{"compound": "rock salt strontium oxide", "space_group": "Fm-3m, #225", "method": "HSEsol", "orientation-averaged shear modulus G [GPa]": 62.7, "polycrystalline Young's modulus E [GPa]": 156, "Poisson's ratio (polycrystalline average)": 0.241, "elastic tensor component C11 [GPa]": 195, "elastic tensor component C12 [GPa]": 53.0, "elastic tensor component C13 [GPa]": 53.0, "measured": "shear modulus 59 GPa (cubic, polycrystal, 293 K), Young's modulus 143 GPa (cubic, 293 K, polycrystal average from single-crystal data), Poisson's ratio 0.21, C11 160.1 GPa (rock salt, single crystal), C12 43.5 GPa (cubic, single crystal, 300 K)"}
{"compound": "Al(001) on a FeSi-type CoSi(110) substrate", "method": "r2SCAN+rVV10", "remark": "this method failed its lab check", "interfacial work of separation [J/m^2]": 2.59, "work of adhesion Wad (at most 2γ_metal) [J/m^2]": 2.39, "wetting angle [deg]": 0}
{"compound": "NiCaAs", "space_group": "I41md, #109", "method": "r²SCAN", "calcium electric field gradient (Vzz) [×10²¹ V/m²]": 0.16, "electric field gradient asymmetry η at the calcium nucleus": 0.75, "magnitude of the Ca quadrupole coupling constant [MHz]": 0.157, "highest nuclear quadrupole resonance frequency of calcium [MHz]": 0.032, "nickel electric field gradient (Vzz) [×10²¹ V/m²]": 2.42, "electric field gradient asymmetry η at the nickel nucleus": 0.19}
{"compound": "Rb2Cu2ZrTe4", "space_group": "C222", "method": "r2SCAN+rVV10", "enthalpy of formation [eV/atom]": -0.88}
{"compound": "Ca2SeH2", "space_group": "I4/mmm, #139", "system": "with the lattice vectors of Sr2SeH2", "method": "r²SCAN", "min. optical phonon freq. at Γ (imag. as negative) [cm⁻¹]": 22.24, "ε∞ (isotropic average)": 4.848, "n∞ (orientational average)": 2.202, "extraordinary minus ordinary refractive index": -0.016}
{"compound": "TiFe2Ba3O9", "space_group": "P-3m1, #164", "method": "HSE06", "maximum absolute site-projected moment within Fe spheres [Bohr magnetons]": 3.62}
{"compound": "SrIrO4", "space_group": "C2/c", "method": "r²SCAN", "E_hull [meV per atom]": 22, "cohesive energy per atom [eV/atom]": 5.00, "ρ [g cm⁻³]": 6.32, "DFT+SOC formation energy [eV/atom]": -1.629}
{"compound": "Au2NiMg", "space_group": "P4/mmm, #123", "method": "r²SCAN", "magnesium electric field gradient (Vzz) [×10²¹ V/m²]": 0.22, "electric field gradient asymmetry η at the magnesium nucleus": 0.00, "magnitude of the Mg quadrupole coupling constant [MHz]": 1.08, "highest nuclear quadrupole resonance frequency of magnesium [MHz]": 0.324, "nickel electric field gradient (Vzz) [×10²¹ V/m²]": -1.68, "electric field gradient asymmetry η at the nickel nucleus": 0.00}
{"compound": "C6H8CaO7", "space_group": "C2/m, #12", "method": "r2SCAN+rVV10", "dE_g/dP [meV/GPa]": -15.0, "calculated ∂Eg/∂(ln V) [eV]": 0.25, "calculated direct-gap volume deformation potential aV [eV]": 0.25, "inverse volume compressibility [GPa]": 16.9}
{"compound": "Zr4ScB4C3", "space_group": "P-3m1, #164", "method": "r²SCAN", "B0 [GPa]": 219}
{"compound": "IrSi3As2", "space_group": "P1, #1", "system": "temp. 600 K", "method": "r²SCAN", "a-axis phonon thermal conductivity κph [W/(m K)]": 8.1, "κL,b [W/(m K)]": 9.3, "lattice thermal conductivity κl in the c direction [W/(m K)]": 7.0}
{"compound": "Ti2Fe4BaO11", "space_group": "C2/c, #15", "method": "r2SCAN+U", "electron density-of-states effective mass [m_0]": 3.0, "effective density of states at the conduction band edge at room temperature [per cm³]": 1.3e+20, "energy difference from the first conduction band to the next with the same spin [eV]": 0.00, "E_CBM(opposite spin) − E_CBM [eV]": 0.02, "hole effective mass mh* [m_0]": 3.0, "effective hole mass for density of states calculations [m_0]": 3.9}
{"compound": "CuIrRhGe", "space_group": "F-43m, #216", "method": "r²SCAN", "Fermi-level density of states [per eV per atom]": 0.31}
{"compound": "Al2GaInSrBa", "space_group": "Imm2, #44", "method": "PBEsol", "volume [A^3/atom]": 27.4}
{"compound": "Al2Fe2Si", "space_group": "P-3m1, #164", "method": "LDA", "mean density of states in a window of roughly ±0.2 eV centred on EF [states/eV per atom]": 0.796}
{"compound": "Al2Bi2BaO7", "space_group": "R32, #155", "system": "ε_biax = -1.5% in the (0001) plane", "method": "r²SCAN", "calculated band gap [eV]": 3.83}
{"compound": "Sn13Zr20", "space_group": "P2/m, #10", "method": "r²SCAN", "calculated band gap [eV]": 0.00}
{"compound": "W3VHf2", "space_group": "P4/mmm, #123", "system": "with the lattice vectors of Ta2VW3", "method": "r2SCAN+SOC", "mean density of states in a window of roughly ±0.2 eV centred on EF [states/eV per atom]": 1.231}
{"compound": "CrPSe", "space_group": "P213, #198", "method": "r2SCAN + spin-orbit coupling", "orbital contribution to the Cr magnetic moment with spins oriented along the a axis [Bohr magnetons]": -0.014}
{"compound": "RbAtBr2", "space_group": "R-3m, #166", "method": "r2SCAN+rVV10", "conduction-band effective mass [m_0]": 0.80}
{"compound": "In4CdSb4Se", "space_group": "R3m, #160", "method": "r²SCAN", "volume [A^3/atom]": 34.1}
{"compound": "SbAs3", "space_group": "Pmmn, #59", "method": "r²SCAN", "lightness in the CIE L*a*b* color space": 82, "CIE 1976 a* coordinate": 1, "b*": -3, "CIELAB chroma": 3}
{"compound": "IrHo", "space_group": "Pm-3m, #221", "method": "PBE+D3", "enthalpy of formation [eV/atom]": -0.84, "measured": "formation enthalpy -161 kJ/mol (298 K, high temperature calorimetry)"}
{"compound": "BeAg2GeS4", "space_group": "I-4, #82", "system": "Al-on-Ge substitution, growth conditions giving the lowest defect formation energy", "method": "r2SCAN with HSE06 band edges", "energy of formation for net charge +1 with the electron chemical potential at the VBM [eV]": 1.39, "energy of formation for net charge 0 with the electron chemical potential at the VBM [eV]": 1.21, "energy of formation for net charge -1 with the electron chemical potential at the VBM [eV]": 1.40}